Simulation summary

compound, space group, theory, result
K₂SiS₃, "P-1, no. 2", r²SCAN+rVV10, m_e* at 13° from c 0.58 m₀; effective electron mass at 8° to the a* axis 1.1 m₀; m_e* at 18° from the (010) plane normal 2.9 m₀
ThBiNSe₂, "P4/nmm, no. 129", r²SCAN+rVV10, conduction-band effective mass parallel to the ab plane 0.13 m₀; m_e* along c 5.4 m₀
IrPSe, Pca21, r2SCAN, m_e* along c 0.54 m₀; electron effective mass along a 0.63 m₀; electron effective mass along b 0.84 m₀
Cu₂Na₂TeO₆, "C2/m, no. 12", r2SCAN, electron effective mass along b 12 m₀; electron m* at 2° relative to the a axis 27 m₀